crystal; space group; functional; result
Ga5InRh6; Cmmm, orthorhombic; r2SCAN; "electrons per atom (filled shells, Rh 4d) 8.4; band centre from the Fermi level (filled shells, Rh 4d) -3.17 eV; electrons per atom (filled shells, In 5s) 0.9; band centre from the Fermi level (filled shells, In 5s) -7.73 eV; electrons per atom (filled shells, In 5p) 2.0; band centre from the Fermi level (filled shells, In 5p) -5.00 eV"
Th6Mn23; Fm-3m; r2SCAN; "electrons per atom (filled shells, Th 6d) 3.4; band centre from the Fermi level (filled shells, Th 6d) -2.02 eV; electrons per atom (filled shells, Th 5f) 0.5; band centre from the Fermi level (filled shells, Th 5f) -1.50 eV; electrons per atom (filled shells, Mn 3d) 5.6; band centre from the Fermi level (filled shells, Mn 3d) -3.09 eV"
PdCoSc2; Fm-3m, cubic; r2SCAN; "electrons per atom (filled shells, Sc 3d) 1.9; band centre from the Fermi level (filled shells, Sc 3d) -2.17 eV; electrons per atom (filled shells, Co 3d) 7.8; band centre from the Fermi level (filled shells, Co 3d) -2.13 eV; electrons per atom (filled shells, Pd 4d) 9.2; band centre from the Fermi level (filled shells, Pd 4d) -4.00 eV"
CuHfSc2; P4/mmm, tetragonal; r2SCAN; "electrons per atom (filled shells, Sc 3d) 1.9; band centre from the Fermi level (filled shells, Sc 3d) -1.39 eV; electrons per atom (filled shells, Hf 5d) 3.2; band centre from the Fermi level (filled shells, Hf 5d) -1.02 eV; electrons per atom (filled shells, Cu 3d) 9.7; band centre from the Fermi level (filled shells, Cu 3d) -3.25 eV"